DFT results

At the DFT-r2SCAN level, Ruddlesden–Popper Sr3V2O7 (space group I4/mmm) (along: 0 0 1) shows a theoretical tensile strength of 11.2 GPa and an elongation at peak tensile stress of 11 %.